Calculated properties

When triclinic SrCrTiO6 (#2) is calculated with r2SCAN, the conventional cell volume is 503.3 Å³ and the number of atoms in the cell is 36.

We ran r2SCAN on tetragonal Pt6AlPb (#139) and found that its conventional cell volume (32 atoms) is 563.2 Å³ and its volume per atom is 17.60 Å³.

We ran MACE-MPA-0 (machine-learned potential) on V4Cr (R-3m) and found that its conventional cell volume (hexagonal axes) is 193.3 Å³ and its number of atoms in the cell is 15.

When cubic UO2 is calculated with HSE06, the conventional cell volume (Z = 4) is 162.6 Å³.

When orthorhombic TaPtSi (#62) is calculated with r2SCAN, the conventional cell volume is 181.0 Å³ and the number of formula units Z is 4.

We ran PET-MAD-S 1.6 (machine-learned potential) on tetragonal TaW4Mo5 (#123) and found that its conventional cell volume is 160.7 Å³ and its number of formula units Z is 1.

We ran HSE06+D3 on half-Heusler TiNiSb and found that its conventional cell volume (Z = 4) is 196.9 Å³.

We ran PBEsol on triclinic Cs2HgPo2 (#2) and found that its conventional cell volume (Z = 1) is 256.9 Å³ and its volume per atom is 51.38 Å³.